Simulation summary

Y2PdAgGa4 in Amm2
functional: DFT-r2SCAN
hyperbolic window width: 0.00 eV
⟨ε2^inter⟩ (800–2500 nm): 35

Ca4Pd3Si in Pmm2
functional: DFT-r2SCAN
hyperbolic window width: 0.11 eV
⟨ε2^inter⟩ (800–2500 nm): 29

CaHfIr2 in P4/mmm
functional: DFT-r2SCAN
hyperbolic window width: 0.00 eV
⟨ε2^inter⟩ (800–2500 nm): 38

SrCu2GaSe4 in I-42m
functional: DFT-r2SCAN
hyperbolic window width: 0.00 eV
⟨ε2^inter⟩ (800–2500 nm): 4.5

ordered Mg0.75Zn0.25Pt3 in P4/mmm
functional: DFT-r2SCAN
hyperbolic window width: 0.00 eV
⟨ε2^inter⟩ (800–2500 nm): 35

Y6Cu5Au in Cmmm
functional: DFT-r2SCAN
hyperbolic window width: 0.00 eV
⟨ε2^inter⟩ (800–2500 nm): 31

Sc2Cu3Zn in P63/mmc
functional: DFT-r2SCAN
hyperbolic window width: 0.00 eV
⟨ε2^inter⟩ (800–2500 nm): 45

Ca8ZnGa2 in C2/m
functional: DFT-r2SCAN
hyperbolic window width: 0.00 eV
⟨ε2^inter⟩ (800–2500 nm): 35

BaAg7Al5 in Imm2
functional: DFT-r2SCAN
hyperbolic window width: 0.00 eV
⟨ε2^inter⟩ (800–2500 nm): 53

ScAu2In in P4/mmm
functional: DFT-r2SCAN
hyperbolic window width: 0.00 eV
⟨ε2^inter⟩ (800–2500 nm): 44

La3Hg2 in I4/mmm
functional: DFT-r2SCAN
hyperbolic window width: 0.00 eV
⟨ε2^inter⟩ (800–2500 nm): 40

La4Zn3Sn in R-3m
functional: DFT-r2SCAN
hyperbolic window width: 0.00 eV
⟨ε2^inter⟩ (800–2500 nm): 36

SrRu2Sn3 in Cmcm
functional: DFT-r2SCAN
hyperbolic window width: 0.00 eV
⟨ε2^inter⟩ (800–2500 nm): 28

La2RuSe in P4mm
functional: r2SCAN+rVV10
hyperbolic window width: 0.00 eV
⟨ε2^inter⟩ (800–2500 nm): 23

LaPtAu in Pmma
functional: DFT-r2SCAN
hyperbolic window width: 0.00 eV
⟨ε2^inter⟩ (800–2500 nm): 32

Rh2NiAl in P4/mmm
functional: DFT-r2SCAN
hyperbolic window width: 0.00 eV
⟨ε2^inter⟩ (800–2500 nm): 55